compound; space group; theory; result
cubic (NH₄)₈Zr(TeBr₆)₃Br₆; Pm-3m, #221; HSE06+D3; "cell volume V 1178 Å³; number of atoms in the cell 68"
orthorhombic Na₃PuO₄; Fmmm, #69; PBEsol; "cell volume V 833.5 Å³; number of formula units Z 8; volume per atom 13.02 Å³"